{"compound": "SnS2", "space_group": "Fd-3m", "method": "r2SCAN meta-GGA", "energy above hull (E_hull) [meV per atom]": 0.0, "E_coh per atom [eV atom⁻¹]": 3.54, "density [g/cc]": 4.27, "E_form (SOC) [eV atom⁻¹]": -0.483, "experiment": "SnS2 (P-3m1): cohesive energy = 3.49 eV per atom (heats of formation), density = 4.5 g/cm³ (288 to 298 K), formation enthalpy = -153.6 kJ/mol (298 K)"}
{"compound": "WMn2AlB4", "space_group": "Pmmm", "method": "DFT (PBEsol)", "net spin moment [μB/atom]": 0.28}